Computed values

At the HSE06 level, TlCuCd2Sb2Se2S4 in Pmn2_1, orthorhombic shows a computed least direct gap of 2.63 eV. At the r2SCAN level, CuZr metallic glass (atomic ratio Cu:Zr = 59:41) (remark: a learned potential made the glass) shows a harmonic heat capacity (500 K) of 0.327 J/(g K) and a harmonic heat capacity (600 K) of 0.329 J/(g K). According to r2SCAN+rVV10, BaAl2Te4 (100) [P4/nbm]/SrSe (100) [Fm-3m] has a work of separation of 0.25 J/m², a shortest distance across of 3.39 Å and an interface dipole of 0.44 eV. According to r2SCAN with HSE06 band edges, a gallium-site vacancy in MgScGaO4 in Imma, orthorhombic (in the growth that favours it most) has a formation energy with Fermi level in mid gap of 4.49 eV. According to r2SCAN+rVV10, Sr5LaSe6 in C2/m, monoclinic has a unscreened plasma energy of free electrons of 2.60 eV, a lowest plasmon of 1.13 eV, a width of clear window above plasmon of 2.35 eV, a sunlight absorbed by an opaque piece of 78 %, a daylight through a 10 nm film of 94 % and a width of hyperbolic range of 0.00 eV. At the r2SCAN level, Gd2RhAl3 in P6_3/mmc, hexagonal shows a field gradient Vzz (Gd) of 6.29 ×10²¹ V/m², a field gradient's asymmetry (Gd) of 0.10, a quadrupole coupling size (Gd) of 193 MHz, a highest NQR line (Gd) of 96.7 MHz, a field gradient Vzz (Rh) of 3.39 ×10²¹ V/m² and a field gradient's asymmetry (Rh) of 0.04. According to r2SCAN, CaHfO3 (calcium hafnate) in R-3c, rhombohedral has a field gradient Vzz (Ca) of 4.80 ×10²¹ V/m², a field gradient's asymmetry (Ca) of 0.00, a quadrupole coupling size (Ca) of 4.73 MHz, a highest NQR line (Ca) of 1.01 MHz, a field gradient Vzz (Hf) of 7.03 ×10²¹ V/m² and a field gradient's asymmetry (Hf) of 0.00. At the PBEsol level, BaPdSi in P2_13, cubic shows a magnetic moment of 0.0 μB/atom. According to r2SCAN+rVV10, the 119Sn Mössbauer resonance in KInSn2Br6 in C2/c, monoclinic has an isomer shift against CaSnO3 or SnO2 (Sn) of 3.98 mm/s, a quadrupole splitting (Sn) of 0.75 mm/s, a field gradient Vzz (Sn) of -8.47 ×10²¹ V/m² and a field gradient's asymmetry (Sn) of 0.68. According to r2SCAN, PbZrO3 (PZO) in P2_1/c, monoclinic (at 300 K) has a median free path (heat carriers) of 29 nm, a median speed (heat carriers) of 2.1 km/s and a median lifetime (heat carriers) of 16 ps. At the r2SCAN+U level, MnAm(SeO3)2Cl in P-1, triclinic shows an electrons per atom (filled shells, Se 4p) of 2.1, a band centre from the valence band top (filled shells, Se 4p) of -6.12 eV, an electrons per atom (filled shells, Cl 3p) of 5.6, a band centre from the valence band top (filled shells, Cl 3p) of -3.02 eV, an electrons per atom (filled shells, O 2p) of 4.8 and a band centre from the valence band top (filled shells, O 2p) of -4.06 eV. According to PBEsol, Zr5Al3 in I4/mcm, tetragonal has a volume of 20 Å³/atom. At the r2SCAN level, AgBiIn4S8 in R3m shows an elastic constant (C11) of 98.8 GPa, an elastic constant (C12) of 52.5 GPa, an elastic constant (C13) of 49.8 GPa, an elastic constant (C33) of 104 GPa, an elastic constant (C44) of 17.6 GPa and an elastic constant (C14) of 9.0 GPa. According to r2SCAN, NbFeB2 in Pnma has a field gradient Vzz (Nb) of 4.24 ×10²¹ V/m², a field gradient's asymmetry (Nb) of 1, a quadrupole coupling size (Nb) of 32.8 MHz, a highest NQR line (Nb) of 5.00 MHz, a field gradient Vzz (Fe) of 3.19 ×10²¹ V/m² and a field gradient's asymmetry (Fe) of 0.75. At the r2SCAN level, Cr7Ge in Pm-3 (+1% biaxial strain in the (001) plane, other dimensions held) shows a density of states within about 0.2 eV of the Fermi level of 0.771 states/eV per atom, an energy relative to the unstrained cell of 4.492 meV/atom and a mean in-plane stress, positive in tension of 5.981 GPa. At the r2SCAN+rVV10 with HSE06 band edges level, a tellurium-site vacancy in Ag2ZnSiTe4 in I-4, tetragonal (remark: further charges may be stable) shows a zero phonon line (hole capture at charge -1) of 0.98 eV, a relaxation energy (hole capture at charge -1) of 0.46 eV, an emission peak if radiative (hole capture at charge -1) of 0.53 eV and an emission width at 300 K (hole capture at charge -1) of 0.36 eV. At the r2SCAN level, SrPtIrO6 in P312, trigonal (at 300 K) shows a median free path (heat carriers) of 31 nm, a median speed (heat carriers) of 2.3 km/s and a median lifetime (heat carriers) of 14 ps. At the HSE06 with spin–orbit coupling level, conduction electrons in Ag3Hg2In3Te8 in P-4, tetragonal shows a Seebeck coefficient at 900 K (doping 1e+18 per cm³) of -248 μV/K and a Seebeck coefficient at 900 K (doping 1e+19 per cm³) of -143 μV/K. At the r2SCAN level, Sr2AgIn in P21/m shows an interband ε2 (0.5 eV) of 61, an interband ε2 (0.75 eV) of 48, an interband ε2 (1 eV) of 29, an interband ε2 (1.25 eV) of 18, an interband ε2 (1.5 eV) of 15 and an interband ε2 (2 eV) of 9.5. According to HSE06 with spin–orbit coupling, Ag2In2SeS3 in C2, monoclinic has a undoped conductivity over relaxation time (best conducting, 900 K) of 0.0012 ×10¹⁸ per Ω m s, a undoped conductivity over relaxation time (second, 900 K) of 0.0012 ×10¹⁸ per Ω m s and a undoped conductivity over relaxation time (third, 900 K) of 0.0011 ×10¹⁸ per Ω m s. At the r2SCAN+U+rVV10 level, Cs2MoBr5Cl in Fmm2, orthorhombic shows a mean spins with what they induce (Mo) of 2 μB. At the r2SCAN+rVV10 level, KTlO in C2/m, monoclinic shows a rms displacement at 298 K (O, a) of 0.144 Å, a rms displacement at 298 K (O, b) of 0.118 Å and a rms displacement at 298 K (O, c) of 0.118 Å. According to r2SCAN+rVV10, LiSiB in F-43m has a magnetic moment of 0.0 μB/atom. According to HSE06, TlPN2 in Fd-3m, cubic has a density of 8.373 g/cm³, a mean distance to the nearest neighbour of 1.989 Å, a lattice constant a of 7.476 Å and a mean distance from the Tl site to its 20 nearest neighbours of 3.155 Å.